DFT results

## NiRh2Pd2 in P-3m1, no. 164
r2SCAN results
magnetic moment: 0.7 μB per atom